Q: What does hybrid DFT (HSE06) give for NiMnIn<sub>2</sub>O<sub>6</sub> [#14]?
A: The calculated band gap E<sub>g</sub> is 2.9 eV.

Q: What does DFT (r2SCAN) give for a neutral lanthanum-site vacancy in La<sub>3</sub>Ni<sub>4</sub>Ge<sub>4</sub> [#71] (Wyckoff position 4j (0.5, 0, 0.35), La-rich limit)?
A: The unrelaxed defect formation energy is 4.50 eV and the Δμ<sub>tot</sub> is 0.0 μ_B.

Task: estimate the DFT (r2SCAN) result for Mg<sub>2</sub>Pd<sub>3</sub>Zn [#65].
Answer: formation enthalpy -0.7 eV per atom

Q: What does DFT-PBEsol give for a neutral nickel-site vacancy (next to 8 Al, 2 Co, 3 Ni and 1 Ru) in RuCo<sub>2</sub>Ni<sub>3</sub>Al<sub>6</sub> [#25] (calculated in a cell of 24 atoms)?
A: The DOS near E<sub>F</sub> (about ±0.4 eV) is 0.461 states/eV per atom.

Task: estimate the DFT (r2SCAN) result for DyNi4P2 [P42/mnm, #136] (remark: metallic, and in good metals electrons carry most of the heat).
Answer: K/G 2.17, longitudinal wave velocity 5.89 km s⁻¹, S-wave velocity V<sub>S</sub> 3.15 km s⁻¹, average speed of sound 3.52 km s⁻¹, Debye characteristic temperature 449 K and minimum phonon thermal conductivity 1.2 W m-1 K-1

Q: What does a dielectric-dependent hybrid+SOC give for a β-Al<sub>0.5</sub>In<sub>0.25</sub>Ga<sub>1.25</sub>O<sub>3</sub>/β-(Al<sub>0.125</sub>Ga<sub>0.875</sub>)<sub>2</sub>O<sub>3</sub> heterostructure, strained to β-Ga<sub>2</sub>O<sub>3</sub> (−201)?
A: The electron barrier from β-Al0.5In0.25Ga1.25O3 into β-(Al0.125Ga0.875)2O3 is -0.096 eV, the calculated bandgap of β-Al<sub>0.5</sub>In<sub>0.25</sub>Ga<sub>1.25</sub>O<sub>3</sub> is 5.183 eV and the calculated bandgap of β-(Al0.125Ga0.875)2O3 is 5.247 eV.

Task: estimate the vdW-DF3-opt1 result for the Sr<sub>3</sub>CaZn<sub>2</sub> (110) surface [#123] (5.5 Å thin film).
Answer: vacuum work function 2.8 eV

Q: What does DFT (r2SCAN) give for Fe2Co3Al [Cmmm]?
A: The elastic stiffness C44 is 158 GPa, the elastic stiffness C55 is 160 GPa and the elastic stiffness C66 is 82.2 GPa.

Q: What does r²SCAN+rVV10 give for BaMgBi<sub>3</sub> [#57]?
A: The DOS at E<sub>F</sub> is 0.34 per eV per atom.

Task: estimate the DFT (r2SCAN) result for LiSrMgAu<sub>2</sub> [#119].
Answer: hyperbolic spectral bandwidth Δ(ħω) 0.00 eV and mean imaginary part of the interband dielectric function from 800 to 2500 nm 34

Task: estimate the HISS result for MgPb<sub>2</sub>SnS<sub>4</sub> [#10] (+1.2% uniaxial deformation along [100]).
Answer: calculated smallest valence-to-conduction band gap at the same k-point 0.305 eV

Q: What does DFT (r2SCAN) give for Ba<sub>7</sub>Ta<sub>2</sub>Nb<sub>4</sub>O<sub>21</sub> [#166]?
A: The volume magnetization μ<sub>0M</sub> is 0.017 T and the spin polarization at E<sub>F</sub> is -26 %.

Q: What does r²SCAN+rVV10 give for C<sub>14</sub>H<sub>14</sub>N<sub>2</sub>O<sub>6</sub>Sn [#15]?
A: The nearest-neighbour bond length d(H–O) is 1.01 Å, the nearest-neighbour bond length d(H–C) is 1.08 Å, the nearest-neighbour bond length d(C–O) is 1.25 Å, the nearest-neighbour bond length d(N–C) is 1.33 Å and the nearest-neighbour bond length d(Sn–C) is 2.11 Å.

Task: estimate the DFT (r2SCAN) result for the Ni<sub>2</sub>CrWO<sub>8</sub> (001) surface [#38].
Answer: surface energy γ 0.8 J m-2

Q: What does DFT (r2SCAN) give for CuIrTeO<sub>6</sub> [#163]?
A: The cell volume per atom is 11 A^3/atom.

Task: estimate the r²SCAN shifted to the HSE06 gap result for Ba2GaHP4O14 [P-1].
Answer: long-wavelength refractive index 1.66, high-frequency dielectric constant ε<sub>∞</sub> 2.75, refractive index at 589 nm 1.67, zero-frequency electronic birefringence Δn(0) 0.034, birefringence at 589 nm 0.035 and Abbe number 78